First-principles data

Crystal  Space group  Method  Remark  Result
PbSn4HgSe6  #10  r2SCAN  -  cell volume 324.2 Å³; number of formula units Z 1
Ta2Ru  Fmmm  PBEsol  -  cell volume 194.5 Å³; number of atoms in the cell 12; volume per atom 16.21 Å³
NbRh3  Pm-3m  r2SCAN  -  volume of the unit cell (4 atoms) 57.80 Å³
SrNiS3  #194  MACE-MPA-0 (machine-learned potential)  -  cell volume 202.1 Å³; number of atoms in the cell 10
Rb3LuBr4Cl2  #2  PET-OMat-S+D3(BJ) (machine-learned potential)  -  unit cell volume (10 atoms) 367.0 Å³; volume per atom 36.70 Å³
NaAsTe2  #166  r2SCAN+rVV10  -  unit cell volume (hexagonal axes, Z = 3) 337.9 Å³
RbKNa2SeS  #44  r2SCAN  -  cell volume 683.0 Å³; number of formula units Z 4
cubic Rb2S  -  PBE  -  volume of the conventional unit cell 483.8 Å³; number of atoms in the cell 12
MgAuIn  #189  r2SCAN  -  unit-cell volume (9 atoms) 181.9 Å³
LiMoO2  #59  r2SCAN+U  -  unit cell volume 81.84 Å³; number of atoms in the cell 8
CrGe2  #180  PBEsol  -  unit cell volume 121.2 Å³; number of formula units Z 3
TaNb3Mn2Ru6  #107  MACE-MPA-0 (machine-learned potential)  -  cell volume 369.3 Å³; number of formula units Z 2
MgCd2S3  #119  vdW-DF-C09  -  conventional cell volume 287.5 Å³; number of atoms in the cell 12
Pd7Al  #139  SevenNet-l3i5 (machine-learned potential)  -  unit cell volume (Z = 2) 243.1 Å³
InGa3SbAs3  #38  PBEsol  -  volume of the unit cell 407.2 Å³; number of atoms in the cell 16; volume per atom 25.45 Å³
Pt2NiCoAl6  #156  optPBE-vdW  -  unit cell volume 152.1 Å³; number of atoms in the cell 10
Ba3ScAl2O9  #164  PBEsol  -  conventional cell volume (Z = 1) 189.4 Å³
Lu2Ru3Pt  #166  HSE06  -  unit-cell volume (hexagonal axes, Z = 3) 310.3 Å³
TiTaC2  P4/mmm  PBEsol  -  unit cell volume (Z = 1) 41.93 Å³
KGeVCl6  P312  PBEsol  -  conventional cell volume 247.8 Å³; number of atoms in the cell 9
Zr4NiPd3Sn4  #42  rev-vdW-DF2  -  volume of the conventional unit cell (Z = 4) 1019 Å³
Ta3AgAu  #8  r2SCAN+D3(BJ)-ATM  -  unit cell volume 521.8 Å³; number of formula units Z 6; volume per atom 17.39 Å³
HfSn2S5Se  #8  r2SCAN+rVV10  -  conventional cell volume (Z = 2) 423.0 Å³
MgMn  #221  WC  not the ground state  cell volume (2 atoms) 31.18 Å³
Cs2LiInI6  #123  WC  -  volume of the unit cell (10 atoms) 400.2 Å³; volume per atom 40.02 Å³
Hf2TiSnSe8  C2/m  optPBE-vdW  -  cell volume 626.2 Å³; number of formula units Z 2
VAs2O5  C2/c  r2SCAN+U  -  cell volume (Z = 4) 459.2 Å³
BiSb3S6  #11  r2SCAN+rVV10  -  volume of the unit cell 512.4 Å³; number of formula units Z 2
In4Se3  #58  r2SCAN+rVV10  -  volume of the conventional unit cell (Z = 4) 777.8 Å³; volume per atom 27.78 Å³
In3PAs2  #44  PET-OMat-S (machine-learned potential)  -  cell volume V (Z = 2) 342.5 Å³
B2 LuAu  #221  LDA  -  unit-cell volume (2 atoms) 40.68 Å³
Ca6N2AsP  #31  PBEsol  -  volume of the unit cell (Z = 2) 412.0 Å³